| Crystal | Symmetry | Functional | Result |
|---|---|---|---|
| BaFeAtO6 | P312 | r2SCAN+U shifted to the HSE06 gap | n_∞ 2.00; high-frequency dielectric constant 4.01; index of refraction at 589 nm 2.12; long-wavelength Δn 0.115; optical birefringence at 589 nm 0.184; photon energy at which the direct absorption coefficient reaches 1 μm⁻¹ 2.36 eV |
| PoO(SeO3) | Ima2 | r2SCAN shifted to the HSE06 gap | n_∞ 2.12; high-frequency dielectric constant 4.51; index of refraction at 589 nm 2.20; long-wavelength Δn 0.124; optical birefringence at 589 nm 0.149; ν_d 21 |
| CH7CuN9 | C2/c | r2SCAN+rVV10 shifted to the HSE06 gap | n_∞ 1.76; high-frequency dielectric constant 3.11; index of refraction at 589 nm 1.80; long-wavelength Δn 0.434; optical birefringence at 589 nm 0.464; ν_d 29 |
| MnCr2TeO8 | Cmmm | r2SCAN+U shifted to the HSE06 gap | n_∞ 2.34; high-frequency dielectric constant 5.48; index of refraction at 589 nm 2.55; long-wavelength Δn 0.171; optical birefringence at 589 nm 0.206; photon energy at which the direct absorption coefficient reaches 1 μm⁻¹ 2.12 eV |
| Tl2PbGeS4 | P21/c | r2SCAN shifted to the HSE06 gap with spin–orbit coupling | n_∞ 2.83; high-frequency dielectric constant 8.03; index of refraction at 589 nm 3.25; long-wavelength Δn 0.007; optical birefringence at 589 nm 0.043; photon energy at which the direct absorption coefficient reaches 1 μm⁻¹ 2.26 eV |
| Li2Sr2ZrS5 | C2/m | r2SCAN shifted to the HSE06 gap | n_∞ 2.34; high-frequency dielectric constant 5.46; index of refraction at 589 nm 2.53; long-wavelength Δn 0.156; optical birefringence at 589 nm 0.214; photon energy at which the direct absorption coefficient reaches 1 μm⁻¹ 2.52 eV |
| PdTiF6 | R-3 | r2SCAN shifted to the HSE06 gap | n_∞ 1.69; high-frequency dielectric constant 2.85; index of refraction at 589 nm 1.72; long-wavelength Δn 0.026; optical birefringence at 589 nm 0.031; ν_d 25 |
| CsCaTiBr6 | C2 | r2SCAN+U+rVV10 shifted to the HSE06 gap | n_∞ 1.74; high-frequency dielectric constant 3.02; index of refraction at 589 nm 1.78; long-wavelength Δn 0.026; optical birefringence at 589 nm 0.035; photon energy at which the direct absorption coefficient reaches 1 μm⁻¹ 2.82 eV |
| V2Te2O9 | Fdd2 | r2SCAN shifted to the HSE06 gap | n_∞ 2.24; high-frequency dielectric constant 5.00; index of refraction at 589 nm 2.33; long-wavelength Δn 0.060; optical birefringence at 589 nm 0.063; ν_d 17 |
| RbYTe4 | P4/nbm | r2SCAN+rVV10 shifted to the HSE06 gap | n_∞ 2.99; high-frequency dielectric constant 8.96; index of refraction at 589 nm 4.10; long-wavelength Δn 0.879; optical birefringence at 589 nm 2.046; photon energy at which the direct absorption coefficient reaches 1 μm⁻¹ 1.94 eV |
| HgFeF6 | P-1 | r2SCAN+U shifted to the HSE06 gap | n_∞ 1.86; high-frequency dielectric constant 3.45; index of refraction at 589 nm 2.08; long-wavelength Δn 0.303; optical birefringence at 589 nm 0.613; photon energy at which the direct absorption coefficient reaches 1 μm⁻¹ 2.36 eV |
| ordered In0.75Ga1.25O3 | Ia-3d | r2SCAN shifted to the HSE06 gap | n_∞ 1.96; high-frequency dielectric constant 3.84; index of refraction at 589 nm 2.01; ν_d 28; photon energy at which the direct absorption coefficient reaches 1 μm⁻¹ 3.80 eV; computed absorption onset energy minus bandgap 0.41 eV |
| TlMgBr2Cl | P4/mmm | r2SCAN shifted to the HSE06 gap with spin–orbit coupling | n_∞ 2.00; high-frequency dielectric constant 4.01; index of refraction at 589 nm 2.07; long-wavelength Δn 0.012; optical birefringence at 589 nm 0.017; ν_d 21 |
| AlPu3S6 | Cmc21 | r2SCAN shifted to the HSE06 gap | n_∞ 2.40; high-frequency dielectric constant 5.74; index of refraction at 589 nm 2.57; long-wavelength Δn 0.098; optical birefringence at 589 nm 0.177; photon energy at which the direct absorption coefficient reaches 1 μm⁻¹ 2.52 eV |
| KAgCl2 | Cmcm | r2SCAN+rVV10 shifted to the HSE06 gap | n_∞ 1.74; high-frequency dielectric constant 3.03; index of refraction at 589 nm 1.77; long-wavelength Δn 0.045; optical birefringence at 589 nm 0.046; ν_d 30 |
| Tl2TeI2Cl4 | I4/m | r2SCAN+rVV10 shifted to the HSE06 gap | n_∞ 2.44; high-frequency dielectric constant 5.97; index of refraction at 589 nm 2.73; long-wavelength Δn 0.314; optical birefringence at 589 nm 0.645; photon energy at which the direct absorption coefficient reaches 1 μm⁻¹ 2.79 eV |